Calculated properties

r2SCAN+rVV10 predicts that Pm-3m TiTc(100) on I41/amd HfSiO4(110) has a shortest distance across of 2.09 Å and an interface dipole of -0.02 eV. r2SCAN+rVV10 gives Sr3SnSe2S2 [Cm] a magnetic moment of 0.0 μB per atom. r²SCAN gives Pt2PdSn [P4/mmm] an absorption of a small sphere in water (400 to 700 nm) of 11 μm²/μm³ and an absorption of a small sphere in water (700 to 1350 nm) of 2.1 μm²/μm³. r²SCAN gives PaRuZn2 [P2_1/m] a reflectance (450 nm) of 51 %, a reflectance (550 nm) of 53 %, a reflectance (633 nm) of 57 % and a reflectance (650 nm) of 58 %. r²SCAN predicts that MnFeCoGa [Pmmm] has a field gradient Vzz (Co) of -1.80 ×10²¹ V/m², a field gradient's asymmetry (Co) of 0.31, a quadrupole coupling size (Co) of 18.3 MHz, a highest NQR line (Co) of 3.89 MHz, a field gradient Vzz (Ga) of 0.79 ×10²¹ V/m² and a field gradient's asymmetry (Ga) of 0.76. HSE06+D3(BJ) predicts that InBi4Se7 [P-3m1] (+2% (0001) biaxial strain, out-of-plane dimension fixed) has a theoretical band gap of 0.0 eV. HSE06 gives Pt3RhCo6 [P3m1] a volume of 13 Å³ per atom. HSE06 gives CdGeI4 [C2/m] a theoretical least direct gap of 2.87 eV, a theoretical band gap with spin-orbit coupling of 2.61 eV and a theoretical least direct gap with spin-orbit coupling of 2.75 eV.